{"compound": "Ca2MgCl6", "space_group": "C2/m", "system": "temperature: 300", "method": "r2SCAN+U+rVV10", "lattice thermal conductivity in r2SCAN+U with dispersion forces at 300 K in the best direction [W/(m K)]": 3.4, "mean lattice thermal conductivity with one isotope of each element at 300 K by the Boltzmann equation in r2SCAN+U [W/(m K)]": 2.36, "share of the heat-carrying phonons' scattering that is by four-phonon collisions at 300 K by the Boltzmann equation in r2SCAN+U [%]": 17.0, "free path beyond which half of the heat is carried at 300 K by the Boltzmann equation in r2SCAN+U [nm]": 10.7, "lattice thermal conductivity along a at 300 K by the Boltzmann equation in r2SCAN+U [W/(m K)]": 1.92, "lattice thermal conductivity along b at 300 K by the Boltzmann equation in r2SCAN+U [W/(m K)]": 2.98}
{"compound": "Ru₂MnGe", "space_group": "#225", "method": "r²SCAN", "states at the Fermi level per eV per atom of its element (Ru 4d)": 0.70, "states at the Fermi level per eV per atom of its element (Mn 3d)": 0.53, "states at the Fermi level per eV per atom of its element (Ge 4s)": 0.015, "states at the Fermi level per eV per atom of its element (Ge 4p)": 0.076}
{"compound": "CsZnPuTe₃", "space_group": "#63", "method": "r2SCAN+rVV10", "sizes of spin moments (with spin-orbit coupling, Pu) [μB]": 4.80, "net spin moment (with spin-orbit coupling) [μB per formula unit]": 4.87}
{"compound": "FeRh2Ir2", "space_group": "Immm", "method": "r²SCAN", "magnetic moment [μB per atom]": 0.00}